First-principles data

Compound	Symmetry	Method	Remark	Result
CuLi2O2	Immm, #71	r2SCAN+U	-	total spin moment 0.00 μB per formula unit
Br6Cs2HgNi	Fm-3m, #225	r2SCAN+rVV10	-	magnetic moment 0.00 μB per formula unit
CoGe2Li2Ni3	P-4m2, #115	r²SCAN	-	net magnetic moment 0.00 μB/formula unit
HfTe3	P21/m, #11	r2SCAN+rVV10	-	total magnetic moment 0.00 μB/formula unit
MnO4U	Imma, #74	r2SCAN+U	-	magnetic moment 5.00 μB/formula unit
Hf2HgN3Zr2	P63/mmc, #194	r²SCAN	-	magnetic moment 0.00 μB/formula unit
STeU	P4/nmm, #129	GGA-PBEsol	another spin order may be lower	magnetic moment 2.00 μB per formula unit
Br6NiRbRh	P312, #149	r2SCAN+U+rVV10	-	total spin moment 2.00 μB/formula unit
Nb4O3	Pm-3m, #221	GGA-PBE	-	total spin moment per formula unit 0.00 μB
Bi2MnSe4	C2/m, #12	r2SCAN+rVV10	-	total magnetic moment 0.00 μB/formula unit
double perovskite La2LiMoO6	-	r2SCAN+U	-	magnetic moment 1.0 μB per formula unit
Mo7S62Se4W2	C2, #5	HSE06+D3	-	magnetic moment 0.00 μB/formula unit